* CaSn2O3 in Pnma: r2SCAN+rVV10 shifted to the HSE06 gap a-axis refractive index at 589 nm 2.70, refractive index for 589 nm light polarised parallel to the b-axis 2.49, nc(589 nm) 2.53
* SrLa2Ta2N6 in I4/mmm: r2SCAN + SOC (remark: The undoped crystal's own electrons and holes change the coefficient by 10 μV/K or more up to 10¹⁹ per cm³ at 600 K and up to 10²⁰ at 900 K, and the second set's often at heavier doping and lower temperature too. Those values, of which some even have their sign reversed, hang on the gap, and on giving electrons and holes the same relaxation time. r2SCAN usually makes a gap too narrow. HSE06 gives these bands a gap of 0.84 eV) 300 K conductivity-to-relaxation-time ratio (undoped) 0.0042 ×10¹⁸ per Ω m s, 600 K conductivity-to-relaxation-time ratio (undoped) 0.31 ×10¹⁸ per Ω m s, 900 K conductivity-to-relaxation-time ratio (undoped) 1.6 ×10¹⁸ per Ω m s
* Ti2Ge3C5 in P3m1: PBEsol enthalpy of formation 0.18 eV/atom
* (0001) Ir2CoAl4 surface in R-3m, 19.9 Å slab: r2SCAN mean nearest-neighbour (NN) spacing 2.490 Å, distance between the top and bottom atomic planes of the slab 18.13 Å, minimum interatomic distance 2.473 Å
* (010) HfCuGe surface in Pnma: the study of adsorption in HSE06 (starting from r2SCAN's structures) HSE06 adsorption energy of O -2.555 eV
* (310) MnAl12 surface in Im-3, outermost layer Al, subsurface 2 Al: r2SCAN mean in-plane tensile surface stress 1.1 N/m
* Rb3KRu2O8 in P-3m1: r2SCAN shifted to the HSE06 gap theoretical absorption onset energy minus bandgap 0.06 eV, threshold energy for direct absorption of 10 per micrometer 2.84 eV, direct absorption coefficient at 589 nm 0.00 per μm, maximum theoretical PV efficiency for a 0.5-micrometer-thick absorber (direct absorption only) 5.9 %
* RbInBr2 in P4/mmm: r2SCAN+rVV10 In quadrupolar coupling magnitude 8.00 MHz, highest In NQR frequency 1.33 MHz
* TiN(001) on Al-ended Ta2AlC(0001) (211 MAX structure): r2SCAN+rVV10 reversible work per unit area to separate the interface into two free surfaces 1.80 J m⁻², metal–substrate work of adhesion Wa (not exceeding 2σ_metal) 1.80 J m⁻², contact angle 89.3 deg, equilibrium interfacial distance d0 2.20 Å
* Sr3PbCl8 in I4/mmm: r2SCAN+rVV10 shifted to the HSE06 gap threshold energy for direct absorption of 1 per micrometer 5.89 eV, theoretical absorption onset energy minus bandgap 0.47 eV, threshold energy for direct absorption of 10 per micrometer 5.93 eV, direct absorption coefficient at 589 nm 0.00 per μm, maximum theoretical PV efficiency for a 0.5-micrometer-thick absorber (direct absorption only) 0.0 %
* ScMgZrAg in P4mm: r2SCAN Sc-3d N(EF) per eV per Sc atom 1.04, Zr-4d N(EF) per eV per Zr atom 1.45, Ag-4d N(EF) per eV per Ag atom 0.036
* Au4Al2Sn in R-3m: r2SCAN C11 139 GPa, C12 93.7 GPa, C13 76.8 GPa, C33 153 GPa, C44 15.2 GPa, C14 -3.9 GPa
* RbNaMg2P2 in P4mm: optB88-vdW G_Hill 15.26 GPa, modulus of elasticity (Hill average) 38.66 GPa, elastic stiffness c11 78.87 GPa, elastic stiffness c12 8.07 GPa
* TaNi6In in P-6m2: PBEsol (remark: without LO-TO splitting) highest optical phonon frequency at Γ 283 cm-1
* Mg2NiCr3S8 in R-3m: r2SCAN magnetic moment per atom 0.57 μ_B/atom
* SrZrV2O8 in C2/m: r2SCAN E_above_hull 4 meV/atom, cohesion energy 6.35 eV/atom, volumetric mass density 3.66 g/cm^3
* C3H3N7S3 in P-1, under 4.5 GPa pressure: HSE06+D3 theoretical direct band gap 1.333 eV
* Tl2TcI2Br4 in C2/m: r2SCAN+rVV10 zz component of the I electric-field-gradient tensor in its principal axis system 38.6 ×10²¹ V/m², quadrupole asymmetry parameter for iodine 0.00, I quadrupolar coupling magnitude 642 MHz, highest I NQR frequency 193 MHz
* Ta3Ti2 in I4/mmm: LDA (remark: doubtful: it includes the strain energy of another functional's geometry) enthalpy of formation 0.11 eV/atom
* Au2Nb2SeS5 in Cm: WC (remark: doubtful: it includes the strain energy of another functional's geometry) enthalpy of formation -0.69 eV/atom
* Sm2RhGe3 in P6/mmm, (20-21) surface: r2SCAN surface energy 1.03 J m⁻²
* SrPd9Sb2 in I4_1/amd: r2SCAN theoretical bandgap energy 0.00 eV
* Cs4PbCd3Cl12 in Im-3m: r2SCAN+rVV10 minimum Cd–Cl interatomic distance 2.54 Å, minimum Pb–Cl interatomic distance 2.78 Å, minimum Cs–Cl interatomic distance 3.76 Å
* BaAg2AlTe4 in I-42m: PET-MAD-S 1.6 (machine-learned potential) cell volume per atom 31.9 Å³ per atom